Mg1 O5 Zr2 in C2/m, monoclinic / DFT (r2SCAN) / magnetic moment per atom 0.00 μB per atom
In1 Na4 S8 Sc3 in R$\bar{3}$m, rhombohedral / DFT (r2SCAN) / electron effective mass in the ab plane 0.28 m_e / electron mass parallel to the c-axis 2.1 m_e
ordered Ge$_{0.125}$Si$_{0.875}$ in P$\bar{4}$3m, cubic, P interstitial / DFT (r2SCAN) / effective volume of one added phosphorus atom 18.0 Å³ / change in total magnetization of the cell upon insertion of one P atom 0.00 μ_B
Cu2ZnSnS4 in I-4, As substituting for Zn, 1 in 4 / r2SCAN+rVV10 / substitution energy E$_{sub}$ 3.80 eV